Simulation summary

1. ZrRhSb (space group F-43m): r2SCAN + SOC split-off energy Δso 0.17 eV, valence-band spin splitting 0.00 meV, SOC-induced conduction-band spin splitting 6 meV, linear spin-splitting coefficient of the conduction band 0.14 eV Å
2. Ba2Sr3CaS6 (space group C2/m): r2SCAN + SOC split-off energy Δso 0.12 eV, valence-band spin splitting 0.00 meV, k-linear spin-splitting coefficient of the valence band 0.00 eV Å, SOC-induced conduction-band spin splitting 0.00 meV, linear spin-splitting coefficient of the conduction band 0.00 eV Å
3. Na₈TiAs₄ (space group #227): r2SCAN + SOC split-off energy Δso 0.12 eV, valence-band spin splitting 0.00 meV, k-linear spin-splitting coefficient of the valence band 0.00 eV Å, SOC-induced conduction-band spin splitting 0.00 meV, linear spin-splitting coefficient of the conduction band 0.00 eV Å
4. ordered LiAlSe₀.₅S₁.₅ (space group #5): r2SCAN + SOC split-off energy Δso 0.18 eV, valence-band spin splitting 0.00 meV, k-linear spin-splitting coefficient of the valence band 0.10 eV Å, SOC-induced conduction-band spin splitting 0.00 meV
5. FrYTe2 (space group R-3m): r2SCAN + SOC split-off energy Δso 0.90 eV, valence-band spin splitting 0.00 meV, k-linear spin-splitting coefficient of the valence band 0.00 eV Å, SOC-induced conduction-band spin splitting 0.00 meV, linear spin-splitting coefficient of the conduction band 0.00 eV Å
6. SrYCuSe₃ (space group #63): r2SCAN + SOC split-off energy Δso 0.19 eV, valence-band spin splitting 0.00 meV, k-linear spin-splitting coefficient of the valence band 0.00 eV Å, SOC-induced conduction-band spin splitting 0.00 meV, linear spin-splitting coefficient of the conduction band 0.00 eV Å
7. K₂NaTaTe₄ (space group #121): r2SCAN + SOC split-off energy Δso 0.44 eV, valence-band spin splitting 0.00 meV, k-linear spin-splitting coefficient of the valence band 0.10 eV Å, SOC-induced conduction-band spin splitting 0.00 meV, linear spin-splitting coefficient of the conduction band 0.14 eV Å
8. fcc argon: r2SCAN + SOC split-off energy Δso 0.19 eV, valence-band spin splitting 0.00 meV, k-linear spin-splitting coefficient of the valence band 0.00 eV Å, SOC-induced conduction-band spin splitting 0.00 meV, linear spin-splitting coefficient of the conduction band 0.00 eV Å